First-principles data

PBE0 gives PtRb2 [Fm-3m, no. 225] a calculated band gap Eg of 2.99 eV.

DFT (r2SCAN) predicts that delafossite AgLuO2 has a nearest-neighbour Ag–O distance of 2.07 angstrom and a nearest-neighbour Lu–O distance of 2.23 angstrom.

r²SCAN+rVV10 shifted to the HSE06 gap gives C14H32B2CoO18 [P-1, no. 2] a direct-transition absorption onset at α = 1 × 10⁴ cm⁻¹ of 5.29 eV, a calculated absorption onset relative to the band gap of 1.36 eV, a direct-transition absorption onset at α = 10 × 10⁴ cm⁻¹ of 5.68 eV, a 589 nm absorption coefficient due to k-conserving transitions of 0.00 per μm and an ideal PCE at 0.5 μm absorber thickness (direct transitions only) of 0.0 %.

r²SCAN+rVV10 predicts that CuIn4AlSe8 [P-42m] (at 600 K) has a median free path of the heat carriers of 31 nm, a median group velocity of heat-carrying phonons of 1.7 km s⁻¹ and a median lifetime of heat-carrying phonons of 18 ps.

r²SCAN, of the electrons alone, at long wavelengths predicts that ordered Ba0.25Sr0.75ZrO3 [Pm, no. 6] has a linear birefringence of 0.010 and a refractive index (RI) of 2.076.

DFT (r2SCAN) predicts that Cu4Ir2La3 [C2/m, no. 12] has a second-order elastic constant C46 of 5.5 GPa.

DFT (r2SCAN) predicts that Y2IrGe2 [P4/mbm] has a mean Bader charge on yttrium atoms of 1.58 e, a mean Bader charge on iridium atoms of -1.38 e and a mean Bader charge on germanium atoms of -0.89 e.

r²SCAN+rVV10 gives PaYRb2Se4 [P2/m, no. 10] a Se 4p orbital occupancy per atom of 4.8 and a band center ε_4p − EF of occupied Se states of -3.86 eV.

DFT (r2SCAN) gives La2Pd3Al9 [C2/c] a nearest-neighbour Pd–Al distance of 2.61 angstrom and a nearest-neighbour La–Al distance of 3.09 angstrom.

r²SCAN+rVV10 gives non-crystalline Si–Mg–La–K–O (21.1 at.% Si, 11.3 at.% Mg, 4.3 at.% La, 2.3 at.% K and 61 at.% O) (remark: a learned potential made the glass) a harmonic lattice specific heat CV at 500 K of 0.814 kJ/(kg K) and a harmonic lattice specific heat CV at 600 K of 0.856 kJ/(kg K).

DFT (r2SCAN) predicts that the Sc/GaN(0001) metal-semiconductor junction has an areal energy density of the interface of -6.72 J/m².

r²SCAN+rVV10 predicts that C7H11KO9S [P-1, no. 2] has a mean atoms-in-molecules (AIM) basin volume for K of 18.8 Å^3, a mean atoms-in-molecules (AIM) basin volume for H of 3.0 Å^3, a mean atoms-in-molecules (AIM) basin volume for C of 9.5 Å^3, a mean atoms-in-molecules (AIM) basin volume for O of 17.2 Å^3 and a mean atoms-in-molecules (AIM) basin volume for S of 5.1 Å^3.

DFT (r2SCAN) predicts that neutral V_P in AsPO5 [P2_12_12_1, no. 19] (P-rich) has an E_f (unrelaxed) of 15.28 eV and a total moment difference (final − initial) of 1 Bohr magnetons.

DFT (r2SCAN) gives AlPtTm [Pnma, no. 62] a mean atoms-in-molecules (AIM) basin volume for Tm of 15.1 Å^3, a mean atoms-in-molecules (AIM) basin volume for Pt of 33.0 Å^3 and a mean atoms-in-molecules (AIM) basin volume for Al of 8.7 Å^3.

r²SCAN+rVV10 gives CoSi2(111) on top of HfS2(0001) a shortest interfacial contact distance of 2.46 angstrom and an interfacial dipole of -0.04 eV.

hybrid DFT (HSE06) predicts that Li2MnSiS4 [I-4] has a calculated band gap Eg of 3.86 eV.

DFT (r2SCAN) gives SrTa3Au [Pmma] an enthalpy of formation of -0.24 eV per atom.

hybrid DFT (HSE06) gives Ni7Ge [P-6m2] (remark: doubtful: the run may have ended in a false, metastable or unconverged electronic or spin state; without LO-TO splitting) a highest-frequency Γ mode without LO–TO splitting of 316 cm^-1.

DFT (r2SCAN) gives VTiSb [I4/mmm, no. 139] an optical absorption per unit volume of a small spherical particle in water between 400 and 700 nm of 16 μm²/μm³ and an optical absorption per unit volume of a small spherical particle in water between 700 and 1350 nm of 5.3 μm²/μm³.

DFT (LDA) gives Bi2CaS4 [C2/m, no. 12] an enthalpy of formation of -0.94 eV per atom.

DFT (r2SCAN) predicts that HfPdAl [P-62c] has a mean Bader charge on hafnium atoms of 1.63 e, a mean Bader charge on palladium atoms of -2.69 e and a mean Bader charge on aluminum atoms of 1.06 e.

r²SCAN+rVV10 predicts that AuBa5I5 [C2/m, no. 12] (remark: without LO-TO splitting) has a highest-frequency Γ mode without LO–TO splitting of 105 cm^-1.

r²SCAN+rVV10 gives NdSe(100) on top of bcc W(100) a work of separation per unit area of 2.18 J/m², a shortest interfacial contact distance of 2.61 angstrom and a junction contact potential of -1.91 eV.

r²SCAN+rVV10 predicts that Ba3SnO(111) on top of Au(111) has a work of separation per unit area of 2.10 J/m², a shortest interfacial contact distance of 2.90 angstrom and a junction contact potential of -2.68 eV.